Within r²SCAN+rVV10, with independent particles, SrInAs (Pnma) is found to have an extinction coefficient k of the film at 193 nm of 1.77 and a refractive index n of the film at 193 nm of 1.07.
NiAs-type PtSn (P63/mmc) was studied in r²SCAN, with independent particles, where its extinction coefficient k of the film at 193 nm equals 2.07, its refractive index n of the film at 193 nm equals 1.41 and its film thickness required to reach an optical density of 3 at 193 nm equals 53 nm.
Within r²SCAN with the gap of HSE06, with independent particles, ordered Ge$_{0.5}$Si$_{0.5}$O$_2$ (I$\bar{4}$) is found to have an extinction coefficient k of the film at 193 nm of 0.00 and a refractive index n of the film at 193 nm of 1.68.